Simulation summary

Q: What does r²SCAN with HSE06 band edges give for a B monovacancy in Ba(BF4)2 (C2/m)?
A: The emission width at 300 K (hole capture at charge -3) is 0.78 eV.

Q: What does r²SCAN with HSE06 band edges give for a Mg-for-Y substitution in α-YSF (remark: further charges may be stable)?
A: The emission width at 300 K (electron capture at charge 0) is 0.47 eV.

Task: estimate the HSE06 result for Sb on Al's site in Al2SbAs (P-4m2).
Answer: emission width at 300 K (electron capture at charge +2) 0.27 eV

Task: estimate the r²SCAN with HSE06 band edges result for Ga on In's site in InGa3O6 (P-1).
Answer: emission width at 300 K (electron capture at charge +1) 0.65 eV

Task: estimate the r²SCAN+rVV10 with HSE06 band edges result for an Er-for-Pd substitution in PdSeO3 (P21/m) (remark: further charges may be stable).
Answer: emission width at 300 K (hole capture at charge 0) 0.51 eV

Task: estimate the r²SCAN+rVV10 with HSE06 band edges result for F on S's site in β-GaS (P63/mmc).
Answer: emission width at 300 K (hole capture at charge 0) 0.43 eV

Q: What does r²SCAN with HSE06 band edges give for a N-for-O substitution in MgP2O6 (C2/c) (site 8f at 0.08 0.11 0.15) (remark: further charges may be stable)?
A: The emission width at 300 K (electron capture at charge 0) is 0.89 eV.

Task: estimate the r²SCAN with HSE06 band edges result for Eu on Y's site in YAB (YAl3(BO3)4) (R32).
Answer: emission width at 300 K (hole capture at charge -1) 0.67 eV